| formula | symmetry | functional | result |
|---|---|---|---|
| tetragonal IrNiCu₄Ga₄ | P4mm | SevenNet-l3i5 (machine-learned potential) | unit cell volume 133.1 Å³; number of atoms in the cell 10 |
| triclinic Re₃TeSe₄ | P1̄ | r2SCAN+rVV10 | conventional cell volume (16 atoms) 381.3 Å³ |
| tetragonal Rb₂MnI₄ | I4/mmm | DFT (LDA) | unit-cell volume (14 atoms) 548.6 Å³; volume per atom 39.18 Å³ |
| hexagonal Nb₁₂AlSi₅C₆ | P6̄2m | DFT-PBEsol | volume of the unit cell (24 atoms) 329.3 Å³ |
| tetragonal YScTe | P4/nmm | r2SCAN+rVV10 | volume of the conventional unit cell (6 atoms) 149.6 Å³ |
| orthorhombic K₂SO₄ | - | SCAN | conventional cell volume 422.2 Å³; number of formula units Z 4; volume per atom 15.08 Å³ |
| Fe6CoGe | R-3m | DFT (r2SCAN) | unit cell volume (hexagonal axes) 283.2 Å³; number of formula units Z 3 |
| tetragonal ordered Si₀.₇₅Ge₀.₂₅ | P4̄m2 | SCAN | unit cell volume (4 atoms) 82.51 Å³; volume per atom 20.63 Å³ |